According to HSE06 with spin–orbit coupling, negative charge carriers (e⁻) in β-MgCl2 (P-3m1, trigonal) has a highest power factor over relaxation time (300 K) of 2.6 ×10¹⁰ W/(m K² s), a highest power factor over relaxation time (600 K) of 7.1 ×10¹⁰ W/(m K² s) and a highest power factor over relaxation time (900 K) of 13 ×10¹⁰ W/(m K² s).
At the r2SCAN with spin–orbit coupling level, electrons in Na5P3O10 (C2/c) shows a highest power factor over relaxation time (300 K) of 3.0 ×10¹⁰ W/(m K² s), a highest power factor over relaxation time (600 K) of 8.4 ×10¹⁰ W/(m K² s) and a highest power factor over relaxation time (900 K) of 14 ×10¹⁰ W/(m K² s).
At the r2SCAN with spin–orbit coupling level, hole carriers in Ruddlesden–Popper TiLaNaO4 (remark: The holes are so heavy that they may hop rather than move in bands, which the calculation assumes) shows a highest power factor over relaxation time (300 K) of 16 ×10¹⁰ W/(m K² s), a highest power factor over relaxation time (600 K) of 28 ×10¹⁰ W/(m K² s) and a highest power factor over relaxation time (900 K) of 39 ×10¹⁰ W/(m K² s).
At the HSE06 with spin–orbit coupling level, negative charge carriers (e⁻) in triclinic C4H6ClLiO6 (P-1, triclinic) (remark: The electrons are so heavy that they may hop rather than move in bands, which the calculation assumes) shows a highest power factor over relaxation time (300 K) of 7.8 ×10¹⁰ W/(m K² s), a highest power factor over relaxation time (600 K) of 12 ×10¹⁰ W/(m K² s) and a highest power factor over relaxation time (900 K) of 12 ×10¹⁰ W/(m K² s).
At the r2SCAN with spin–orbit coupling level, negative charge carriers (e⁻) in trigonal Zn4CdTe5 (P3m1, trigonal) shows a highest power factor over relaxation time (with a coefficient of at least 100 microvolt per K, 300 K) of 1.3 ×10¹⁰ W/(m K² s) and a highest power factor over relaxation time (with a coefficient of at least 100 microvolt per K, 600 K) of 4.9 ×10¹⁰ W/(m K² s).
At the HSE06 with spin–orbit coupling level, negative charge carriers (e⁻) in orthorhombic Zn2CsHP2O8 (Cmce, orthorhombic) shows a highest power factor over relaxation time (300 K) of 2.9 ×10¹⁰ W/(m K² s), a highest power factor over relaxation time (600 K) of 8.1 ×10¹⁰ W/(m K² s) and a highest power factor over relaxation time (900 K) of 14 ×10¹⁰ W/(m K² s).
At the HSE06 with spin–orbit coupling level, negative charge carriers (e⁻) in cubic AlBa2SbO6 (Fm-3m, cubic) shows a highest power factor over relaxation time (300 K) of 2.2 ×10¹⁰ W/(m K² s), a highest power factor over relaxation time (600 K) of 6.0 ×10¹⁰ W/(m K² s) and a highest power factor over relaxation time (900 K) of 11 ×10¹⁰ W/(m K² s).
At the HSE06 with spin–orbit coupling level, electrons in hexagonal BaTiO3 (P63/mmc) shows a highest power factor over relaxation time (900 K) of 36 ×10¹⁰ W/(m K² s).
At the r2SCAN with spin–orbit coupling level, holes in LaGeS3 (P21/c) shows a highest power factor over relaxation time (300 K) of 4.2 ×10¹⁰ W/(m K² s), a highest power factor over relaxation time (600 K) of 9.3 ×10¹⁰ W/(m K² s) and a highest power factor over relaxation time (900 K) of 12 ×10¹⁰ W/(m K² s).
According to r2SCAN with spin–orbit coupling, negative charge carriers (e⁻) in trigonal V5K3O14 (P31m, trigonal) has a highest power factor over relaxation time (300 K) of 18 ×10¹⁰ W/(m K² s), a highest power factor over relaxation time (600 K) of 26 ×10¹⁰ W/(m K² s) and a highest power factor over relaxation time (900 K) of 25 ×10¹⁰ W/(m K² s).
At the HSE06 with spin–orbit coupling level, negative charge carriers (e⁻) in half-Heusler RuNbSb (F-43m, cubic) shows a highest power factor over relaxation time (with a coefficient of at least 100 microvolt per K, 300 K) of 7.1 ×10¹⁰ W/(m K² s) and a highest power factor over relaxation time (with a coefficient of at least 100 microvolt per K, 600 K) of 20 ×10¹⁰ W/(m K² s).
At the HSE06 with spin–orbit coupling level, hole carriers in tetragonal SnMgP2 (I-42d, tetragonal) shows a highest power factor over relaxation time (300 K) of 15 ×10¹⁰ W/(m K² s), a highest power factor over relaxation time (600 K) of 46 ×10¹⁰ W/(m K² s) and a highest power factor over relaxation time (900 K) of 74 ×10¹⁰ W/(m K² s).
At the r2SCAN with spin–orbit coupling level, negative charge carriers (e⁻) in tetragonal CdAg2SiSe4 (I-42m, tetragonal) (remark: The undoped crystal's own electrons and holes change the coefficient by 10 μV/K or more up to 10¹⁸ per cm³ at 900 K, and the second set's often at heavier doping and lower temperature too. Those values hang on the gap, and on giving electrons and holes the same relaxation time. r2SCAN usually makes a gap too narrow. HSE06 gives these bands a gap of 1.40 eV) shows a highest power factor over relaxation time (300 K) of 1.4 ×10¹⁰ W/(m K² s), a highest power factor over relaxation time (600 K) of 3.8 ×10¹⁰ W/(m K² s) and a highest power factor over relaxation time (900 K) of 6.9 ×10¹⁰ W/(m K² s).
At the HSE06 with spin–orbit coupling level, electrons in BaTe3 (P-421m) shows a highest power factor over relaxation time (300 K) of 9.7 ×10¹⁰ W/(m K² s), a highest power factor over relaxation time (600 K) of 24 ×10¹⁰ W/(m K² s) and a highest power factor over relaxation time (900 K) of 39 ×10¹⁰ W/(m K² s).
According to r2SCAN with spin–orbit coupling, negative charge carriers (e⁻) in tetragonal AgKSe (P4/nmm, tetragonal) (remark: The undoped crystal's own electrons and holes change the coefficient by 10 μV/K or more up to 10¹⁸ per cm³ at 900 K, and the second set's often at heavier doping and lower temperature too. Those values hang on the gap, and on giving electrons and holes the same relaxation time. r2SCAN usually makes a gap too narrow. HSE06 gives these bands a gap of 1.34 eV) has a highest power factor over relaxation time (300 K) of 1.7 ×10¹⁰ W/(m K² s), a highest power factor over relaxation time (600 K) of 4.8 ×10¹⁰ W/(m K² s) and a highest power factor over relaxation time (900 K) of 8.7 ×10¹⁰ W/(m K² s).
At the r2SCAN with spin–orbit coupling level, hole carriers in cubic Au3Y3Sb4 (I-43d, cubic) (remark: The undoped crystal's own electrons and holes change the coefficient by 10 μV/K or more up to 10¹⁸ per cm³ at 600 K and up to 10¹⁹ at 900 K, and the second set's often at heavier doping and lower temperature too. Those values, of which some even have their sign reversed, hang on the gap, and on giving electrons and holes the same relaxation time. r2SCAN usually makes a gap too narrow. HSE06 gives these bands a gap of 0.86 eV) shows a highest power factor over relaxation time (300 K) of 14 ×10¹⁰ W/(m K² s), a highest power factor over relaxation time (600 K) of 29 ×10¹⁰ W/(m K² s) and a highest power factor over relaxation time (900 K) of 35 ×10¹⁰ W/(m K² s).
According to r2SCAN with spin–orbit coupling, negative charge carriers (e⁻) in cubic HfP2O7 (Pa-3, cubic) has a highest power factor over relaxation time (300 K) of 11 ×10¹⁰ W/(m K² s), a highest power factor over relaxation time (600 K) of 21 ×10¹⁰ W/(m K² s) and a highest power factor over relaxation time (900 K) of 22 ×10¹⁰ W/(m K² s).
According to r2SCAN with spin–orbit coupling, negative charge carriers (e⁻) in triclinic TiHf3O8 (P-1, triclinic) (remark: The electrons are so heavy that they may hop rather than move in bands, which the calculation assumes) has a highest power factor over relaxation time (300 K) of 4.6 ×10¹⁰ W/(m K² s), a highest power factor over relaxation time (600 K) of 3.7 ×10¹⁰ W/(m K² s) and a highest power factor over relaxation time (900 K) of 3.3 ×10¹⁰ W/(m K² s).
At the HSE06 with spin–orbit coupling level, hole carriers in orthorhombic PbRbPS4 (P212121, orthorhombic) shows a highest power factor over relaxation time (300 K) of 14 ×10¹⁰ W/(m K² s), a highest power factor over relaxation time (600 K) of 20 ×10¹⁰ W/(m K² s) and a highest power factor over relaxation time (900 K) of 25 ×10¹⁰ W/(m K² s).
According to HSE06 with spin–orbit coupling, hole carriers in hexagonal CuBaAs (P63/mmc, hexagonal) has a highest power factor over relaxation time (300 K) of 4.2 ×10¹⁰ W/(m K² s), a highest power factor over relaxation time (600 K) of 13 ×10¹⁰ W/(m K² s) and a highest power factor over relaxation time (900 K) of 23 ×10¹⁰ W/(m K² s).
According to r2SCAN with spin–orbit coupling, negative charge carriers (e⁻) in hexagonal In2BP3O12 (P63/m, hexagonal) has a highest power factor over relaxation time (300 K) of 3.1 ×10¹⁰ W/(m K² s), a highest power factor over relaxation time (600 K) of 8.4 ×10¹⁰ W/(m K² s) and a highest power factor over relaxation time (900 K) of 15 ×10¹⁰ W/(m K² s).
At the HSE06 with spin–orbit coupling level, negative charge carriers (e⁻) in trigonal SnZnMgF6 (P312, trigonal) shows a highest power factor over relaxation time (300 K) of 8.9 ×10¹⁰ W/(m K² s), a highest power factor over relaxation time (600 K) of 25 ×10¹⁰ W/(m K² s) and a highest power factor over relaxation time (900 K) of 40 ×10¹⁰ W/(m K² s).
At the r2SCAN with spin–orbit coupling level, holes in Ag2HgSiO4 (Fmm2) (remark: The undoped crystal's own electrons and holes change the coefficient by 10 μV/K or more up to 10²⁰ per cm³ at 300 K, up to 10²¹ at 600 K and up to 10²¹ at 900 K, and the second set's often at heavier doping and lower temperature too. Those values, of which some even have their sign reversed, hang on the gap, and on giving electrons and holes the same relaxation time. r2SCAN usually makes a gap too narrow. HSE06 gives these bands a gap of 1.09 eV) shows a highest power factor over relaxation time (300 K) of 14 ×10¹⁰ W/(m K² s), a highest power factor over relaxation time (600 K) of 22 ×10¹⁰ W/(m K² s) and a highest power factor over relaxation time (900 K) of 14 ×10¹⁰ W/(m K² s).
At the r2SCAN with spin–orbit coupling level, holes in MgCd4O5 (I4/m) (remark: The undoped crystal's own electrons and holes change the coefficient by 10 μV/K or more up to 10¹⁹ per cm³ at 600 K and up to 10²⁰ at 900 K, and the second set's often at heavier doping and lower temperature too. Those values, of which some even have their sign reversed, hang on the gap, and on giving electrons and holes the same relaxation time. r2SCAN usually makes a gap too narrow. HSE06 gives these bands a gap of 1.33 eV) shows a highest power factor over relaxation time (300 K) of 45 ×10¹⁰ W/(m K² s), a highest power factor over relaxation time (600 K) of 80 ×10¹⁰ W/(m K² s) and a highest power factor over relaxation time (900 K) of 98 ×10¹⁰ W/(m K² s).